crystal; symmetry; system; theory; remark; result
NaLiCdO2; P3m1; -1.5% biaxial strain in the (11-20) plane; r2SCAN; -; "softest optical mode frequency at q = 0 (negative if unstable) 121.7 1/cm; average high-frequency dielectric constant 3.864; direction-averaged n(0) 1.966"
BaCaMgSbP; Cmc21; C on Sb's site; r²SCAN+rVV10 with HSE06 band edges; further charges may be stable; emission FWHM at 300 K for hole capture in charge state -1 0.32 eV
HfTaTe; P4/nmm; -; r²SCAN+rVV10; -; "shear modulus G 42 GPa; elastic modulus 103 GPa"
SrCu5Au7; Imm2; -; r2SCAN; -; average interband ε₂ between 800 and 2500 nm 53
CaTiO3(010)/Sr2TiO4(001) interface; -; -; r²SCAN+rVV10; -; "W_sep 2.87 J m⁻²; shortest distance across the interface 1.97 angstrom; dipole potential step across the interface 2.81 eV"
scheelite YPO4; -; -; r2SCAN; -; electronic contribution to the dielectric constant from r2SCAN 3.40
ZnZr3; Cmcm; -; PBEsol; -; N(E) within ~0.2 eV of E_F 1.307 states/eV per atom
TiPtS3Se; P3m1; +1.6% biaxial strain in the (0001) plane, other dimensions held; MS0; -; calculated smallest direct gap 0.337 eV
RuBi4; P4/nbm; -; r²SCAN+rVV10; -; "imaginary dielectric function ε_2 (interband only) at 3 eV 25; imaginary dielectric function ε_2 (interband only) at 5 eV 9.2"
BaNb2O6; Pmma; -; r²SCAN + SOC; -; "spin-orbit-induced spin splitting in the valence band 0.00 meV; valence-band linear Rashba/Dresselhaus spin-splitting coefficient 0.00 eV Å; spin splitting of the conduction band 0.00 meV; SOC-induced spin-splitting parameter α (conduction band) 0.00 eV Å"
Mg3Rh2Pt; Cmmm; -; r2SCAN; -; "real part ε_1 of the complex permittivity for 633 nm light -8.6; ε_2 at 633 nm 17"
Zn2SiTe4; I-42m; at 600 K; r²SCAN+rVV10; -; "ω at 50% κ_ph accumulation (100 nm grains) 36 1/cm; ω at 90% κ_ph accumulation (100 nm grains) 73 1/cm"
Mo3VO8; Pmm2; -; PBEsol; -; E_form -1.87 eV per atom
calcite-type InBO3; -; O_{i} defect; r²SCAN with HSE06 band edges; -; "(2+/+) CTL above the VBM 0.04 eV; (2+/+) CTL below the CBM 4.66 eV; (+/0) CTL above the VBM 1.00 eV; (+/0) CTL below the CBM 3.70 eV; (0/-) CTL above the VBM 2.53 eV; (0/-) CTL below the CBM 2.17 eV"
RbTiCl4; C2/c; -; HSE06; -; calculated bandgap 2.69 eV
Li2MgSnBr6; R3; -; r²SCAN+rVV10; -; electron effective mass m* 0.86 m0